Simulation summary

## trigonal Mn4HfTi in P-3m1
HSE03 results
conventional cell volume: 154.7 Å³
number of formula units Z: 2